First-principles data

Within r2SCAN+rVV10, MgCd₂ZnSe₄ (I4̄, #82) (temp. 300 K) is found to have a frequency ω at which the normalized cumulative κL of 100 nm grains reaches 50% of 39 cm⁻¹ and a frequency ω at which the normalized cumulative κL of 100 nm grains reaches 90% of 102 cm⁻¹.
Within DFT (r2SCAN), Pb₅ZrTi₄O₁₅ (Cmm2, #35) (temp. 300 K) is found to have a frequency ω at which the normalized cumulative κL of 100 nm grains reaches 50% of 64 cm⁻¹ and a frequency ω at which the normalized cumulative κL of 100 nm grains reaches 90% of 421 cm⁻¹.
Within DFT (r2SCAN), Tm₂Cu(SO₄)₂(TeO₃)₂ (P1̄, #2) (temp. 600 K) is found to have a frequency ω at which the normalized cumulative κL of 100 nm grains reaches 50% of 50 cm⁻¹ and a frequency ω at which the normalized cumulative κL of 100 nm grains reaches 90% of 465 cm⁻¹.
Mg₂SeS (P3m1, #156) (temp. 300 K) was studied in DFT (r2SCAN), where its frequency ω at which the normalized cumulative κL of 100 nm grains reaches 50% equals 85 cm⁻¹ and its frequency ω at which the normalized cumulative κL of 100 nm grains reaches 90% equals 156 cm⁻¹.
Within r2SCAN+rVV10, BaS₃ (P4̄2₁m, #113) (temp. 600 K) is found to have a frequency ω at which the normalized cumulative κL of 100 nm grains reaches 50% of 51 cm⁻¹ and a frequency ω at which the normalized cumulative κL of 100 nm grains reaches 90% of 92 cm⁻¹.
TlErSe₂ (R3̄m, #166) (temp. 300 K) was studied in r2SCAN+rVV10, where its frequency ω at which the normalized cumulative κL of 100 nm grains reaches 50% equals 55 cm⁻¹ and its frequency ω at which the normalized cumulative κL of 100 nm grains reaches 90% equals 149 cm⁻¹.
Ti3P-type Nb3Si (P42/n) (at 600 K) was studied in DFT (r2SCAN), where its frequency ω at which the normalized cumulative κL of 100 nm grains reaches 50% equals 83 cm⁻¹ and its frequency ω at which the normalized cumulative κL of 100 nm grains reaches 90% equals 146 cm⁻¹.
HfZrO₄ (I4₁md, #109) (temp. 600 K) was studied in DFT (r2SCAN), where its frequency ω at which the normalized cumulative κL of 100 nm grains reaches 50% equals 105 cm⁻¹ and its frequency ω at which the normalized cumulative κL of 100 nm grains reaches 90% equals 291 cm⁻¹.
Within r2SCAN+rVV10, MnMoSe₄ (P6̄m2, #187) (temp. 600 K) is found to have a frequency ω at which the normalized cumulative κL of 100 nm grains reaches 50% of 72 cm⁻¹ and a frequency ω at which the normalized cumulative κL of 100 nm grains reaches 90% of 126 cm⁻¹.
Within DFT (r2SCAN), GaP (P42/mnm) (at 600 K) is found to have a frequency ω at which the normalized cumulative κL of 100 nm grains reaches 50% of 86 cm⁻¹ and a frequency ω at which the normalized cumulative κL of 100 nm grains reaches 90% of 153 cm⁻¹.
SrCrO4 (P21/c) (at 300 K) was studied in DFT (r2SCAN), where its frequency ω at which the normalized cumulative κL of 100 nm grains reaches 50% equals 53 cm⁻¹ and its frequency ω at which the normalized cumulative κL of 100 nm grains reaches 90% equals 171 cm⁻¹.
NaNbO2 (P63/mmc) (at 600 K) was studied in DFT (r2SCAN), where its frequency ω at which the normalized cumulative κL of 100 nm grains reaches 50% equals 170 cm⁻¹ and its frequency ω at which the normalized cumulative κL of 100 nm grains reaches 90% equals 303 cm⁻¹.
Bi₆TeO₁₂ (R3̄, #148) (temp. 600 K) was studied in r2SCAN+rVV10, where its frequency ω at which the normalized cumulative κL of 100 nm grains reaches 50% equals 41 cm⁻¹ and its frequency ω at which the normalized cumulative κL of 100 nm grains reaches 90% equals 191 cm⁻¹.
Within DFT (r2SCAN), CaAl2S4 (Fddd) (at 300 K) is found to have a frequency ω at which the normalized cumulative κL of 100 nm grains reaches 50% of 67 cm⁻¹ and a frequency ω at which the normalized cumulative κL of 100 nm grains reaches 90% of 246 cm⁻¹.
Within DFT (r2SCAN), Si (C2/m, #12) (temp. 300 K) is found to have a frequency ω at which the normalized cumulative κL of 100 nm grains reaches 50% of 142 cm⁻¹ and a frequency ω at which the normalized cumulative κL of 100 nm grains reaches 90% of 277 cm⁻¹.
Within r2SCAN+U, Co3O4 (Fd-3m) (at 600 K) is found to have a frequency ω at which the normalized cumulative κL of 100 nm grains reaches 50% of 133 cm⁻¹ and a frequency ω at which the normalized cumulative κL of 100 nm grains reaches 90% of 320 cm⁻¹.
Within DFT (r2SCAN), Al2WO6 (P-31m) (at 600 K) is found to have a frequency ω at which the normalized cumulative κL of 100 nm grains reaches 50% of 139 cm⁻¹ and a frequency ω at which the normalized cumulative κL of 100 nm grains reaches 90% of 470 cm⁻¹.
Within r2SCAN+U, Zn₃CoAl₈O₁₆ (P4̄m2, #115) (temp. 300 K) is found to have a frequency ω at which the normalized cumulative κL of 100 nm grains reaches 50% of 133 cm⁻¹ and a frequency ω at which the normalized cumulative κL of 100 nm grains reaches 90% of 376 cm⁻¹.
Within DFT (r2SCAN), KGd₂CuS₄ (Cmcm, #63) (temp. 300 K) is found to have a frequency ω at which the normalized cumulative κL of 100 nm grains reaches 50% of 56 cm⁻¹ and a frequency ω at which the normalized cumulative κL of 100 nm grains reaches 90% of 103 cm⁻¹.
Within r2SCAN+U, ZrWO4 (I41/amd) (at 300 K) is found to have a frequency ω at which the normalized cumulative κL of 100 nm grains reaches 50% of 145 cm⁻¹ and a frequency ω at which the normalized cumulative κL of 100 nm grains reaches 90% of 420 cm⁻¹.
YbBr₂ (Pbcn, #60) (temp. 300 K) was studied in r2SCAN+rVV10, where its frequency ω at which the normalized cumulative κL of 100 nm grains reaches 50% equals 27 cm⁻¹ and its frequency ω at which the normalized cumulative κL of 100 nm grains reaches 90% equals 89 cm⁻¹.
Within DFT (r2SCAN), alpha-BBO (BaB₂O₄) (temp. 300 K) is found to have a frequency ω at which the normalized cumulative κL of 100 nm grains reaches 50% of 43 cm⁻¹ and a frequency ω at which the normalized cumulative κL of 100 nm grains reaches 90% of 113 cm⁻¹.
Within r2SCAN+rVV10, Tl₂B₂Se₇ (C2/c, #15) (temp. 300 K) is found to have a frequency ω at which the normalized cumulative κL of 100 nm grains reaches 50% of 22 cm⁻¹ and a frequency ω at which the normalized cumulative κL of 100 nm grains reaches 90% of 115 cm⁻¹.
NiRuSbO₆ (P3̄1c, #163) (temp. 300 K) was studied in r2SCAN+U, where its frequency ω at which the normalized cumulative κL of 100 nm grains reaches 50% equals 98 cm⁻¹ and its frequency ω at which the normalized cumulative κL of 100 nm grains reaches 90% equals 254 cm⁻¹.
Within DFT (r2SCAN), Co₂Ge (Pnma, #62) (temp. 600 K) is found to have a frequency ω at which the normalized cumulative κL of 100 nm grains reaches 50% of 96 cm⁻¹ and a frequency ω at which the normalized cumulative κL of 100 nm grains reaches 90% of 221 cm⁻¹.
V₂SiO₄ (Pnma, #62) (temp. 300 K) was studied in r2SCAN+U, where its frequency ω at which the normalized cumulative κL of 100 nm grains reaches 50% equals 113 cm⁻¹ and its frequency ω at which the normalized cumulative κL of 100 nm grains reaches 90% equals 257 cm⁻¹.
RbCo2Se3 (Cmcm) (at 300 K) was studied in DFT (r2SCAN), where its frequency ω at which the normalized cumulative κL of 100 nm grains reaches 50% equals 57 cm⁻¹ and its frequency ω at which the normalized cumulative κL of 100 nm grains reaches 90% equals 179 cm⁻¹.
Within DFT (r2SCAN), MgZnS₂ (I4̄2d, #122) (temp. 300 K) is found to have a frequency ω at which the normalized cumulative κL of 100 nm grains reaches 50% of 71 cm⁻¹ and a frequency ω at which the normalized cumulative κL of 100 nm grains reaches 90% of 158 cm⁻¹.
Within r2SCAN+U, O3-type KCrO₂ (temp. 300 K) is found to have a frequency ω at which the normalized cumulative κL of 100 nm grains reaches 50% of 170 cm⁻¹ and a frequency ω at which the normalized cumulative κL of 100 nm grains reaches 90% of 302 cm⁻¹.
Within DFT (r2SCAN), Na₂Y₂O(BO₃)₂ (P2₁/c, #14) (temp. 300 K) is found to have a frequency ω at which the normalized cumulative κL of 100 nm grains reaches 90% of 246 cm⁻¹.
Lu₁₅ScO₂₄ (C2, #5) (temp. 600 K) was studied in DFT (r2SCAN), where its frequency ω at which the normalized cumulative κL of 100 nm grains reaches 50% equals 57 cm⁻¹ and its frequency ω at which the normalized cumulative κL of 100 nm grains reaches 90% equals 123 cm⁻¹.
MgBeO2 (Pna21) (at 600 K) was studied in DFT (r2SCAN), where its frequency ω at which the normalized cumulative κL of 100 nm grains reaches 50% equals 155 cm⁻¹ and its frequency ω at which the normalized cumulative κL of 100 nm grains reaches 90% equals 456 cm⁻¹.